Computed values

With MACE-MPA-0 (machine-learned potential), we obtain for orthorhombic CuCoRu2W4 (Amm2) (-2% strain applied along the [001] axis) a cell volume per atom of 14.2 Å^3/atom.
With r2SCAN+rVV10, we obtain for amorphous Hf0.37Si0.37Zr0.26O1.83N0.12 (remark: a learned potential made the glass) a gravimetric density of 5.694 g/cm3, an elastic modulus (E) of 103.467 GPa, an average cation CN of 5.293, a mean nearest-neighbour bond distance of 1.976 Å and an energy of formation from the elements of -3.260 eV/atom.
Calculations on monoclinic AlGa2Zr2 (C2/m) with r²SCAN yield a mean imaginary part of the interband dielectric function from 800 to 2500 nm of 29.
Calculations on face-centered cubic Au(111) grown on emplectite BiCuS2(100), lattice match 2 with r2SCAN+rVV10 (remark: this method failed a lab check: work of separation) yield an interface separation energy of 1.22 J m⁻².
Calculations on weberite InCuNa2F7 with r²SCAN yield a heat of formation of -2.63 eV/atom.
Calculations on monoclinic UTeO6 (P2_1/c) with r2SCAN shifted to the HSE06 gap yield an E_onset (direct absorption, α = 1/μm) of 3.77 eV, a calculated absorption onset energy minus bandgap of 0.55 eV, an E_onset (direct absorption, α = 10/μm) of 3.96 eV, a direct absorption coefficient at 589 nm of 0.00 per μm and a limiting efficiency of a 0.5-micrometre-thick solar cell based on the direct absorption spectrum of 0.7 %.
With GGA-PBEsol, we obtain for L12 Pd3Ti (Pm-3m) (remark: without LO-TO splitting) a highest Γ-point phonon frequency of 220 cm^-1.
With r²SCAN, we obtain for tetragonal InAg2CuBa (I4mm) (+1.5% strain applied along the [001] axis) a cell volume per atom of 24.4 Å^3/atom.
Calculations on tetragonal InAg2GeS4 (I-4) with r²SCAN yield a Vzz at the In nucleus of -0.90 ×10²¹ V/m², an EFG asymmetry (In) of 0.00, a magnitude of CQ(In) of 16.7 MHz, a highest pure quadrupole resonance frequency of indium of 2.79 MHz, a Vzz at the Ge nucleus of -0.43 ×10²¹ V/m² and an EFG asymmetry (Ge) of 0.00.
Calculations on an oxygen divacancy in low quartz (SiO2) with HSE06 (remark: v_O–v_O(+2) may not be converged) yield a (2+/0) charge transition level above the VBM of 2.82 eV and a (2+/0) charge transition level below the CBM of 4.96 eV.
With r²SCAN, we obtain for BaCdScF7 (Cmcm) an electron effective mass of 0.73 m_e.
With HSE06, we obtain for rhombohedral Ru7W6 (R-3m) (remark: doubtful: it includes the strain energy of another functional's geometry) a heat of formation of 0.20 eV/atom.
Calculations on tetragonal Al3Ru4Ta (P4/mmm) with LDA yield a heat of formation of -0.68 eV/atom.
With r²SCAN, we obtain for Mg8Ir4B (Fd-3m) a Re(ε) at 633 nm of -1.8 and an imaginary part of the dielectric function at 633 nm of 25.
With r²SCAN, we obtain for monoclinic Mg2Ag2TeO6 (C2/m) (temp. 600 K) a phonon frequency at 50% of cumulative κ_lat (grain size 100 nm) of 98 cm^-1 and a phonon frequency at 90% of cumulative κ_lat (grain size 100 nm) of 264 cm^-1.
Calculations on triclinic Te3SeO8 (P-1) with G0W0 from r2SCAN yield a calculated Eg (G0W0) of 4.43 eV.
With r²SCAN, we obtain for Sr2Pt3ZnGe4 (P-4m2) a N(EF) of 0.39 per eV per atom.
With HSE06, we obtain for triclinic Ni3Na2O5 (P-1) a site magnetic moment (max.) of 1.65 Bohr magnetons, a net magnetization of 0.00 T and a magnetic energy difference ΔE = E_other − EFM (lowest-energy other order) of -30 meV per magnetic atom.
Calculations on cubic SiGeC4N8 (P-43m) with MACE-MPA-0 (machine-learned potential) (remark: doubtful: the cell and its end members may not have kept one structure) yield an energy of mixing ΔE_mix (reference states: SiC2N4 and GeC2N4, both in space group Pn-3m) of 8.717 meV atom⁻¹.
Calculations on GdPtF7 (P21/c) with r²SCAN yield a Vzz at the Gd nucleus of -10.5 ×10²¹ V/m², an EFG asymmetry (Gd) of 0.23, a magnitude of CQ(Gd) of 324 MHz and a highest pure quadrupole resonance frequency of gadolinium of 163 MHz.
Calculations on MgGa2N2 (R-3m) with r2SCAN's bands fitted to HSE06's (with spin-orbit coupling) yield a bandgap of the input band structure (HSE06 with SOC) of 2.35 eV.
Calculations on trigonal VTa4CN4 (P3m1) with GGA-PBEsol yield a bulk modulus of 344 GPa.
With OFR2, we obtain for tetragonal Cd4SSe2Te (P4/mmm) a cell volume per atom of 23.1 Å^3/atom.
Calculations on trigonal HfTiZr4N6 (P3m1) with GGA-PBEsol yield an elastic constant C33 of 448.9 GPa, an elastic constant C44 of 197.3 GPa, a Poisson's ratio (Hill) of 0.249, a longitudinal wave speed cL in a polycrystal of 7.717 km s⁻¹, a shear sound speed (polycrystalline) of 4.461 km s⁻¹ and a Debye temperature derived from elastic moduli of 656.4 K.